First-principles data

When MgSc2Co (P4/mmm) is calculated with LDA, the density of states within about 0.2 eV of the Fermi level is 0.814 states/eV per atom, the mean Fermi velocity is 2.928 10⁵ m/s and the largest spin moment on one atom is 0.000 μB. When GeSi$_{2}$ (P$\bar{3}$m1, #164) (under biaxial strain of +1% in the (0001) plane, other dimensions fixed) is calculated with evGW@r²SCAN, the calculated band gap is 1.08 eV. When TaMoCuAl8 (Cm) is calculated with SG4 (remark: doubtful: the average over energy may be far from the value at the Fermi level itself, and can even change the other way), the density of states within about 0.4 eV of the Fermi level is 0.258 states/eV per atom. We ran r²SCAN with HSE06 band edges on the point defect V$_{La}$ in LaOSbZn (P4/nmm, #129) (under the most favorable growth conditions for the defect) and found that its formation energy with Fermi level at valence band top (charge 0) is 2.01 eV, its formation energy with Fermi level at valence band top (charge -1) is 2.02 eV, its formation energy with Fermi level at valence band top (charge -2) is 2.07 eV and its formation energy with Fermi level at valence band top (charge -3) is 2.18 eV. We ran HSE06 on Tl3Pm2HoSe6 (C2/m) (remark: 4f levels left out) and found that its calculated band gap is 1.67 eV. When holes in ZnInGaTe2Se2 (C2) is calculated with r²SCAN + spin-orbit coupling, the highest power factor over relaxation time (with a coefficient of at least 100 microvolt per K, 300 K) is 3.8 ×10¹⁰ W/(m K² s) and the highest power factor over relaxation time (with a coefficient of at least 100 microvolt per K, 600 K) is 24 ×10¹⁰ W/(m K² s). We ran r2SCAN on CaCo$_{3}$Si$_{2}$ (P6/mmm, #191) and found that its magnetic moment is 0.00 μB per atom. We ran r2SCAN on Pt3AgGa2 (P4/mmm) and found that its resistivity times mean free path along worst axis is 13.5 ×10⁻¹⁶ Ω m².